Task: estimate the DFT-HSE06 result for MnCoF₄ (space group Cmmm).
Answer: volume of the unit cell (Z = 2) 150.5 Å³ and volume per atom 12.54 Å³

Task: estimate the MACE-MPA-0 (machine-learned potential) result for Hg3SeTe2 (space group Imm2).
Answer: cell volume V 420.3 Å³ and number of atoms in the cell 12

Q: What does r2SCAN+rVV10 give for ScHBr₂ (space group P6₃/mmc)?
A: The unit-cell volume is 154.1 Å³ and the number of formula units Z is 2.

Q: What does AM05 give for MoZrN₂ (space group P3m1)?
A: The volume of the unit cell is 130.7 Å³ and the number of atoms in the cell is 12.

Q: What does SevenNet-l3i5 (machine-learned potential) give for Cs₃TeO₄F (space group P-43m)?
A: The conventional cell volume (Z = 1) is 247.2 Å³.

Q: What does AM05 give for Ba2HfOS3 (space group Immm)?
A: The unit-cell volume (Z = 2) is 330.1 Å³.

Task: estimate the r2SCAN+rVV10 result for AlYSiTe (space group P3m1).
Answer: unit-cell volume 103.6 Å³ and number of formula units Z 1

Task: estimate the DFT-PBEsol result for ScGe₂ (space group P2₁/m).
Answer: unit-cell volume 106.7 Å³ and number of formula units Z 2

Q: What does SCAN+rVV10 give for AuRhIr₂Ba₂B₄ (space group C222)?
A: The unit-cell volume is 345.3 Å³ and the number of formula units Z is 2.

Task: estimate the CHGNet 0.3.0 (machine-learned potential) result for Ga₃Pt₂ (space group P-3m1).
Answer: unit cell volume 85.92 Å³ and number of formula units Z 1

Q: What does SevenNet-l3i5 (machine-learned potential) give for Ni₂NdMgP₂ (space group P-3m1)?
A: The cell volume is 94.26 Å³ and the number of formula units Z is 1.

Q: What does r2SCAN+rVV10 give for GeWTe₃ (space group P-1)?
A: The volume of the conventional unit cell (20 atoms) is 542.2 Å³ and the volume per atom is 27.11 Å³.

Q: What does GFN1-xTB (tight binding) give for GeSi₄ (space group C2)?
A: The conventional cell volume is 448.9 Å³, the number of formula units Z is 4 and the volume per atom is 22.44 Å³.

Task: estimate the DFT-r2SCAN result for Na3Pb2Cl8 (space group P-1).
Answer: unit cell volume 369.8 Å³ and number of atoms in the cell 13

Q: What does DFT-r2SCAN give for PtPdGd (space group Pnma)?
A: The unit-cell volume is 239.3 Å³ and the number of formula units Z is 4.

Task: estimate the r2SCAN+rVV10 result for Al₇As₅Se₃ (space group Pmc2₁).
Answer: volume of the conventional unit cell 707.7 Å³ and number of atoms in the cell 30

Q: What does SCAN0 give for Be₂GeSiAs₄ (space group I-4)?
A: The unit cell volume (16 atoms) is 302.9 Å³.

Q: What does DFT-PBEsol give for HfSiC₂ (space group P3m1)?
A: The unit cell volume (12 atoms) is 155.3 Å³.

Task: estimate the r2SCAN+SOC result for Pb₅SrSe₆ (space group C2/m).
Answer: unit cell volume 712.3 Å³ and number of atoms in the cell 24

Q: What does DFT-PBEsol give for Nb₅Sr₂O₉ (space group P4/mmm)?
A: The cell volume (16 atoms) is 204.2 Å³.

Task: estimate the DFT-r2SCAN result for PdFe₂MgO₆ (space group R3).
Answer: conventional cell volume (hexagonal axes, Z = 3) 307.8 Å³

Task: estimate the DFT-PBE result for NbLaPb₂O₆ (space group Pmm2).
Answer: unit-cell volume 183.5 Å³, number of atoms in the cell 10 and volume per atom 18.35 Å³

Task: estimate the DFT-PBE result for GeSiO₄ (space group Cmmm).
Answer: unit-cell volume 106.5 Å³ and number of formula units Z 2

Q: What does vdW-DF-cx give for TlOH (space group Pnma)?
A: The conventional cell volume (12 atoms) is 178.1 Å³.

Q: What does DFT-PBEsol give for RuW₂Ta₃ (space group P4/mmm)?
A: The unit-cell volume (6 atoms) is 97.21 Å³ and the volume per atom is 16.20 Å³.

Task: estimate the DFT-HSE06 result for α-Ti.
Answer: unit cell volume (2 atoms) 34.05 Å³

Q: What does MACE-MPA-0 (machine-learned potential) give for NbTaC₂ (space group R-3m)?
A: The volume of the conventional unit cell (hexagonal axes) is 135.9 Å³ and the number of formula units Z is 3.

Task: estimate the DFT-r2SCAN result for OsNiLi₂H₆ (space group Fm-3m).
Answer: unit-cell volume 300.4 Å³, number of formula units Z 4 and volume per atom 7.510 Å³

Q: What does DFT-r2SCAN give for NbZrSi (space group I4/mmm)?
A: The conventional cell volume (Z = 4) is 217.4 Å³ and the volume per atom is 18.12 Å³.

Q: What does PET-OMat-S (machine-learned potential) give for AlGa₂In₃P₆ (space group Pmm2)?
A: The conventional cell volume is 282.1 Å³ and the number of formula units Z is 1.

Q: What does DFT-r2SCAN give for Zr₁₆Ca₃SrC₁₂N₈ (space group R-3m)?
A: The unit cell volume (hexagonal axes, 120 atoms) is 1595 Å³.

Task: estimate the DFT-r2SCAN result for RuIr₅Ta₂Ge₄ (space group I4/mmm).
Answer: conventional cell volume (24 atoms) 350.8 Å³